According to r2SCAN+rVV10, NaTlIn₂Br₄ (space group P2/m, no. 10) has an electron DOS effective mass of 0.61 m₀, an effective DOS Nc (T = 300 K) of 1.2e+19 cm⁻³, a ΔE to next CB of 0.00 eV, an effective mass of holes of 0.34 m₀, a m*_DOS,h of 0.33 m₀ and a valence band effective density of states Nv at 300 K of 4.8e+18 cm⁻³.

At the r²SCAN level, Sr7CaPt2O12 (space group R32) shows an electron DOS effective mass of 13 m₀, an effective DOS Nc (T = 300 K) of 1.2e+21 cm⁻³, a ΔE to next CB of 0.00 eV, an effective mass of holes of 2.4 m₀, a m*_DOS,h of 2.4 m₀ and a valence band effective density of states Nv at 300 K of 9.5e+19 cm⁻³.

According to r2SCAN+U, NaNdFeWO₆ (space group P2₁, no. 4) has an electron DOS effective mass of 12 m₀, an effective DOS Nc (T = 300 K) of 1.1e+21 cm⁻³, a separation between the lowest conduction band and the next one of the same spin of 0.00 eV, an effective mass of holes of 7.7 m₀, a m*_DOS,h of 16 m₀ and a valence band effective density of states Nv at 300 K of 1.5e+21 cm⁻³.

At the r²SCAN level, Ba₉Nb₂O(CN₂)N₈ (space group P-1, no. 2) shows an electron DOS effective mass of 2.4 m₀, an effective DOS Nc (T = 300 K) of 9.1e+19 cm⁻³, a ΔE to next CB of 0.02 eV, an effective mass of holes of 14 m₀, a m*_DOS,h of 11 m₀ and a valence band effective density of states Nv at 300 K of 9.3e+20 cm⁻³.

According to r²SCAN, Li3SbS3 (space group Pna21) has an electron DOS effective mass of 2.5 m₀, an effective DOS Nc (T = 300 K) of 1e+20 cm⁻³, a ΔE to next CB of 0.00 eV, an effective mass of holes of 2.1 m₀, a m*_DOS,h of 2.9 m₀ and a valence band effective density of states Nv at 300 K of 1.3e+20 cm⁻³.

At the r²SCAN level, K₅H₄Cl (space group R-3m, no. 166) shows an electron DOS effective mass of 1.8 m₀, an effective DOS Nc (T = 300 K) of 5.9e+19 cm⁻³, a ΔE to next CB of 0.40 eV, an effective mass of holes of 10 m₀, a m*_DOS,h of 17 m₀ and a valence band effective density of states Nv at 300 K of 1.7e+21 cm⁻³.

According to r2SCAN+U, Nd2ZnMnO6 (space group C2/m) has an electron DOS effective mass of 1.2 m₀, an effective DOS Nc (T = 300 K) of 3.2e+19 cm⁻³, a separation between the lowest conduction band and the next one of the same spin of 0.58 eV, an effective mass of holes of 1.2 m₀, a m*_DOS,h of 2.9 m₀ and a valence band effective density of states Nv at 300 K of 1.2e+20 cm⁻³.

According to r²SCAN, InTa₂F₁₁ (space group Ibam, no. 72) has an electron DOS effective mass of 6.1 m₀, an effective DOS Nc (T = 300 K) of 3.8e+20 cm⁻³, a ΔE to next CB of 0.04 eV, an effective mass of holes of 3.6 m₀, a m*_DOS,h of 3.9 m₀ and a valence band effective density of states Nv at 300 K of 2e+20 cm⁻³.